First-principles data

- rhombohedral MoO₃ (R3c): r2SCAN volume of the conventional unit cell (hexagonal axes, Z = 6) 323.0 Å³
- ZrPdPtSi2 (I-4m2): PBEsol volume of the conventional unit cell (Z = 2) 157.0 Å³
- tetragonal SrYGe (I4/mmm): r2SCAN volume of the conventional unit cell (12 atoms) 364.6 Å³
- tetragonal NbPd₂Cu (P4/mmm): PBEsol volume of the conventional unit cell (4 atoms) 58.15 Å³